First-principles data

r²SCAN predicts that Y5IrAu4 [P4/mmm, tetragonal] has a real part of the relative permittivity at 633 nm of -2.8 and an Im(ε) at 633 nm of 6.4.
r²SCAN predicts that ScTiCu [P4/nmm, tetragonal] has a real part of the relative permittivity at 633 nm of -4.7 and an Im(ε) at 633 nm of 21.
r²SCAN predicts that Sc2SbSe [Pmmn, orthorhombic] has a real part of the relative permittivity at 633 nm of 6.6 and an Im(ε) at 633 nm of 9.2.
r²SCAN predicts that RbMo3S3 [P63/m] has a real part of the relative permittivity at 633 nm of 13 and an Im(ε) at 633 nm of 3.2.
r²SCAN gives AuAs3 [Pmm2, orthorhombic] a real part of the relative permittivity at 633 nm of -6.1 and an Im(ε) at 633 nm of 22.
r²SCAN gives BaZr5N7 [Cmcm, orthorhombic] a real part of the relative permittivity at 633 nm of 6.5 and an Im(ε) at 633 nm of 1.1.
r²SCAN predicts that Hf2GeSi [Amm2, orthorhombic] has a real part of the relative permittivity at 633 nm of 2.9 and an Im(ε) at 633 nm of 19.
r²SCAN predicts that NiIrGe2 [Pmn21, orthorhombic] has a real part of the relative permittivity at 633 nm of 6.8 and an Im(ε) at 633 nm of 22.
r²SCAN predicts that TaRh6Zn5 [Cmmm, orthorhombic] has a real part of the relative permittivity at 633 nm of 3.5 and an Im(ε) at 633 nm of 21.
r²SCAN predicts that SrRh2Ga5 [Immm, orthorhombic] has a real part of the relative permittivity at 633 nm of -7.6 and an Im(ε) at 633 nm of 17.
r²SCAN gives FeNi4 [I4/m, tetragonal] a real part of the relative permittivity at 633 nm of -9.5 and an Im(ε) at 633 nm of 25.
r²SCAN predicts that Mg2NbRh5B2 [P4/mbm] has a real part of the relative permittivity at 633 nm of 6.9 and an Im(ε) at 633 nm of 19.
r²SCAN gives Ti5Ru6Sn [Immm, orthorhombic] a real part of the relative permittivity at 633 nm of 23 and an Im(ε) at 633 nm of 32.
r²SCAN predicts that BaSrAgIn [Amm2, orthorhombic] has a real part of the relative permittivity at 633 nm of -4.0 and an Im(ε) at 633 nm of 9.5.
r²SCAN gives RhIr2Al3 [P4/mmm] a real part of the relative permittivity at 633 nm of 1.4 and an Im(ε) at 633 nm of 15.
r²SCAN gives β-PaH3 [Pm-3n] a real part of the relative permittivity at 633 nm of 1.0 and an Im(ε) at 633 nm of 7.2.
r²SCAN gives Pd3Pt2Zn2 [C2/m] a real part of the relative permittivity at 633 nm of -9.0 and an Im(ε) at 633 nm of 22.
r²SCAN predicts that Y3Ag8 [C2/m, monoclinic] has a real part of the relative permittivity at 633 nm of -4.8 and an Im(ε) at 633 nm of 13.
r²SCAN predicts that BaCa2Mg [I4/mmm, tetragonal] has a real part of the relative permittivity at 633 nm of -6.4 and an Im(ε) at 633 nm of 5.1.
r²SCAN gives Ca2Pd5Au2In [P4/mbm, tetragonal] a real part of the relative permittivity at 633 nm of -2.0 and an Im(ε) at 633 nm of 15.
r²SCAN gives BiPd2O4 [I41/a] a real part of the relative permittivity at 633 nm of 6.0 and an Im(ε) at 633 nm of 5.7.
r²SCAN gives Mg2HfZn9 [R-3m, rhombohedral] a real part of the relative permittivity at 633 nm of 0.24 and an Im(ε) at 633 nm of 26.
r²SCAN predicts that Pd5CuP [P4/mmm, tetragonal] has a real part of the relative permittivity at 633 nm of -4.4 and an Im(ε) at 633 nm of 16.
r²SCAN predicts that TiMnFeGa [F-43m] has a real part of the relative permittivity at 633 nm of 0.85 and an Im(ε) at 633 nm of 20.